strained cells' stresses (r2SCAN+rVV10) predicts that MgHgSe2 [Pmn21] has a longitudinal modulus used as AMSET input of 71 GPa.
strained cells' stresses (r2SCAN+rVV10) gives 1T-tin diselenide (temperature: 600, bands: hse06, carriers: electrons, doping: 19) a longitudinal modulus used as AMSET input of 59 GPa.